Computed values

| crystal | symmetry | method | remark | result |
|---|---|---|---|---|
| CrFeSe2 | P-4m2 | rev-vdW-DF2 | another spin order may be lower | total spin moment 2.55 μB per formula unit |
| hexagonal Ca3 La2 Pb3 | P6<sub>3</sub>/mcm, #193 | r²SCAN+rVV10 | - | net magnetic moment 0.00 μB per formula unit |